Simulation summary

At the r2SCAN+U level, ZnFe$_{2}$As$_{2}$O$_{10}$H$_{2}$ (#14) shows a cell volume (34 atoms) of 376.0 Å³ and a volume per atom of 11.06 Å³.
At the PET-OMat-S (machine-learned potential) level, Ni$_{8}$V$_{3}$Nb (#71) shows a cell volume of 288.8 Å³, a number of formula units Z of 2 and a volume per atom of 12.03 Å³.
According to DFT (r2SCAN), MnPdCu2 (Pmmn) has a cell volume (Z = 2) of 105.8 Å³.
According to DFT (r2SCAN), Be$_{3}$IrRu$_{3}$V (#166) has a cell volume (hexagonal axes) of 275.0 Å³ and a number of atoms in the cell of 24.
At the r2SCAN+D4 level, Ca$_{6}$Se$_{3}$S$_{2}$ (#12) shows a cell volume of 584.3 Å³, a number of formula units Z of 2 and a volume per atom of 26.56 Å³.
At the DFT (r2SCAN) level, Al$_{5}$In$_{2}$N$_{4}$As$_{3}$ (#8) shows a cell volume of 449.6 Å³ and a number of formula units Z of 2.
At the BEEF-vdW level, Al3TiRh4 (P4/mmm) shows a cell volume (Z = 1) of 112.1 Å³ and a volume per atom of 14.02 Å³.
At the MACE-MPA-0 (machine-learned potential) level, NbTaK$_{2}$O$_{6}$ (#123) shows a cell volume (10 atoms) of 132.2 Å³.